DFT results

- Y6Zn5Sn (Cmmm): r2SCAN meta-GGA unscreened free-carrier plasma energy ħω_p 2.73 eV, minimum unscreened ħω_p over polarizations 2.27 eV, lowest bulk plasmon energy 12.89 eV, fraction of incident sunlight absorbed by an opaque specimen 46 %, T_lum (film thickness 10 nm) 22 %, hyperbolic bandwidth 0.00 eV
- La6RuZn5 intermetallic (Immm, No. 71): r2SCAN meta-GGA unscreened free-carrier plasma energy ħω_p 3.06 eV, minimum unscreened ħω_p over polarizations 2.86 eV, lowest bulk plasmon energy 11.82 eV, plasmonic FOM (−Re ε/Im ε) at 633 nm 0.11, fraction of incident sunlight absorbed by an opaque specimen 38 %, T_lum (film thickness 10 nm) 20 %
- strontium silver phosphide SrAg2P2 (I4/mmm, No. 139): r2SCAN meta-GGA unscreened free-carrier plasma energy ħω_p 2.61 eV, minimum unscreened ħω_p over polarizations 2.20 eV, lowest bulk plasmon energy 13.93 eV, fraction of incident sunlight absorbed by an opaque specimen 62 %, T_lum (film thickness 10 nm) 38 %, hyperbolic bandwidth 0.00 eV
- lanthanum palladium antimonide LaPdSb3 (Pbcm, No. 57): r2SCAN+rVV10 unscreened free-carrier plasma energy ħω_p 3.25 eV, minimum unscreened ħω_p over polarizations 0.83 eV, lowest bulk plasmon energy 14.45 eV, plasmonic FOM (−Re ε/Im ε) at 633 nm 0.07, fraction of incident sunlight absorbed by an opaque specimen 40 %, T_lum (film thickness 10 nm) 27 %
- NbPd6Te (P4/mmm): r2SCAN meta-GGA unscreened free-carrier plasma energy ħω_p 3.90 eV, lowest bulk plasmon energy 11.98 eV, fraction of incident sunlight absorbed by an opaque specimen 41 %, T_lum (film thickness 10 nm) 16 %, hyperbolic bandwidth 0.00 eV, mean imaginary dielectric constant ε₂ due to interband transitions at wavelengths of 800 to 2500 nm 34
- BaScPd (P4/nmm): r2SCAN meta-GGA unscreened free-carrier plasma energy ħω_p 2.60 eV, minimum unscreened ħω_p over polarizations 1.69 eV, lowest bulk plasmon energy 8.87 eV, plasmonic FOM (−Re ε/Im ε) at 633 nm 0.57, fraction of incident sunlight absorbed by an opaque specimen 47 %, T_lum (film thickness 10 nm) 50 %
- ordered ScHf0.5Zr0.5N2 (P2/m, No. 10): r2SCAN meta-GGA unscreened free-carrier plasma energy ħω_p 6.54 eV, minimum unscreened ħω_p over polarizations 6.39 eV, lowest bulk plasmon energy 2.45 eV, width of the transparent region above the plasmon frequency 0.43 eV, plasmonic FOM (−Re ε/Im ε) at 633 nm 5.2, fraction of incident sunlight absorbed by an opaque specimen 27 %
- SrMg5Zn2 intermetallic (Immm, No. 71): r2SCAN meta-GGA unscreened free-carrier plasma energy ħω_p 5.84 eV, minimum unscreened ħω_p over polarizations 5.28 eV, lowest bulk plasmon energy 10.73 eV, plasmonic FOM (−Re ε/Im ε) at 633 nm 0.98, fraction of incident sunlight absorbed by an opaque specimen 25 %, T_lum (film thickness 10 nm) 24 %